Calculated properties

At the r²SCAN level, elpasolite Rb2KGaF6 shows a G of 19.2 GPa, an elastic modulus of 50.1 GPa, a Poisson coefficient of 0.31, a ρ of 3.85 g/cm3, a K of 43.4 GPa and a universal anisotropy index A^U of 1.8.
At the r²SCAN level, KCuMgS2 [P2/c] shows a closest Cu–S contact distance of 2.13 Å, a closest Mg–S contact distance of 2.48 Å and a closest K–S contact distance of 3.27 Å.
According to r2SCAN+rVV10, Na2AuSb [Cmcm] has an E above hull of 0.0 meV per atom, an E_coh per atom of 2.73 eV/atom, a ρ of 6.03 g/cm3 and a formation energy per atom including spin-orbit coupling of -0.505 eV/atom.
According to r²SCAN, RaHg2F8 [I422] has an average QTAIM charge of Ra of 1.81 e, an average QTAIM charge of Hg of 1.61 e and an average QTAIM charge of F of -0.63 e.
According to r2SCAN+rVV10, CdZnSe2 [Pmn21] has a mass-specific isochoric heat capacity at 298 K of 0.284 J/g·K.
According to r²SCAN, the Sn/AlGaAs2(001) contact has an interface energy of 0.451 J/m^2.
At the r²SCAN level, Sr3Zn2Ga9 [Immm] shows a plasma energy of 4.42 eV, a Fermi velocity v_F (rms) of 6.89 ×10⁵ m/s, an electrical resistivity times electron MFP of 18.6 ×10⁻¹⁶ Ω m², a minimum plasma frequency of 3.88 eV, a ħω_p (max) of 4.73 eV and a product of bulk resistivity and mean free path (ρ_0λ) along the optimal axis of 16.4 ×10⁻¹⁶ Ω m².
At the r²SCAN level, the (331) surface plane of zincblende VN [F-43m] shows a surface formation energy of 1.6 J/m^2.
According to HSE06+SOC, the In0.1875Al0.8125As0.5P0.5–GaAs heterointerface, (001) orientation, at the in-plane lattice constant of GaAs has a valence band offset (In0.1875Al0.8125As0.5P0.5 relative to GaAs) of -0.682 eV, a calculated band gap of In0.1875Al0.8125As0.5P0.5 of 2.020 eV and a calculated band gap of GaAs of 1.304 eV.
According to rVV10, HfPt3S3Se5 [Pm] has a bulk elastic modulus of 41 GPa.
At the r2SCAN+U level, CaZnFe(AsO4)2(O2) [P-1] shows a Fe a-axis RMS displacement at 298 K of 0.088 Å, a square root of the b-axis mean-square displacement of Fe at 298 K of 0.073 Å, a root-mean-square displacement of iron along the c axis at 298 K of 0.090 Å, an As a-axis RMS displacement at 298 K of 0.076 Å, a square root of the b-axis mean-square displacement of As at 298 K of 0.074 Å and a root-mean-square displacement of arsenic along the c axis at 298 K of 0.078 Å.
At the HSE06 level, a N-site vacancy in ordered Ga0.5Al0.5N [Pmc21] (site 2b at 0.5 0.34 0.87) (remark: further charges may be stable) shows an ε(3+/1+) − E_v of 0.66 eV, an E_c − ε(3+/1+) of 3.71 eV, an ε(1+/0) − E_v of 3.77 eV, a donor ionization energy (1+/0) of 0.61 eV, an acceptor ionization energy (0/1-) of 4.11 eV and an E_c − ε(0/1-) of 0.27 eV.
According to r²SCAN, LaAuZnAl2 [I-4m2] has a colour parameter L* of 79, a redness (a*) of -1, a b* (CIELAB color) of -1 and a C*_ab of 1.
According to r²SCAN, Na3PO4 [Pmn21] has an E above hull of 13 meV per atom, an E_coh per atom of 4.60 eV/atom and a ρ of 2.51 g/cm3. Measurements on Na3PO4 (P-421c) find a cohesive energy of 3550.7 kJ/mol, or 4.6 eV per atom (298 K).
According to r2SCAN+rVV10, Rb2Li2ThTe4 [C2/m] has an E above hull of 0.0 meV per atom, an E_coh per atom of 3.75 eV/atom, a ρ of 5.00 g/cm3 and a formation energy per atom including spin-orbit coupling of -1.382 eV/atom.
At the PBEsol+SOC level, Pd3Rh [Pm-3m] (on the lattice of Pd3Ag) shows a calculated energy gap of 0.0 eV.